Simulation summary

Task: estimate the DFT-PBEsol result for HfTi2O6 (space group C2).
Answer: cell volume 375.0 Å³ and number of atoms in the cell 18

Task: estimate the DFT-PBEsol result for GaAl<sub>2</sub>PAs<sub>2</sub> (space group P3m1).
Answer: cell volume (Z = 1) 131.9 Å³

Q: What does MACE-MPA-0 (machine-learned potential) give for BaSrHfTiO<sub>6</sub> (space group Cm)?
A: The cell volume is 271.6 Å³, the number of formula units Z is 2 and the volume per atom is 13.58 Å³.

Task: estimate the DFT-r2SCAN result for Y<sub>2</sub>CuAgC (space group P4/mmm).
Answer: cell volume (5 atoms) 94.34 Å³